First-principles data

Compound & Space group & System & Functional & Remark & Top optical phonon [cm⁻¹] \\
\hline
cubic magnesium dioxide & - & +1.5% [001] uniaxial strain & AM05 & without LO-TO splitting & 910 \\
GaAlAsSb & Pmc21 & (100) plane strained biaxially by +1%, remaining dimensions unchanged & HSE & without LO-TO splitting & 347 \\
Ca4ZnO5 & I4 & - & r²SCAN & without LO-TO splitting & 453 \\
In2Al5As6Sb & R3m & biaxial ε∥ = -0.75%, (0001) plane & GGA-PBEsol & without LO-TO splitting & 366 \\
A15 Zr3Sn & Pm-3n & - & r²SCAN & without LO-TO splitting & 240 \\
CsPdBr3 & C2/m & - & r2SCAN+D3(BJ)-ATM & without LO-TO splitting & 260 \\
CaSc2TiO6 & R-3 & fixed CaSc2HfO6 cell & GGA-PBEsol & without LO-TO splitting & 592 \\
HgZn3Se2Te2 & P3m1 & - & GGA-PBEsol & without LO-TO splitting & 220 \\